DFT results

Formula & Symmetry & Theory & Result \\
\hline
Mg3NiPd12 & No. 123 & r²SCAN & ΔE_hull 27 meV atom⁻¹; cohesive energy 4.02 eV atom⁻¹; density of states at the Fermi energy 0.99 per eV per atom; Sommerfeld parameter γ from the bare DOS at E_F 37.4 mJ/(mol K²); mass per unit volume 9.82 g/cm^3 \\
AgTe2 & No. 58 & r²SCAN+rVV10 & ΔE_hull 12 meV atom⁻¹; cohesive energy 2.75 eV atom⁻¹; density of states at the Fermi energy 0.47 per eV per atom; Sommerfeld parameter γ from the bare DOS at E_F 3.33 mJ/(mol K²); mass per unit volume 6.99 g/cm^3; formation energy with SOC -0.028 eV atom⁻¹ \\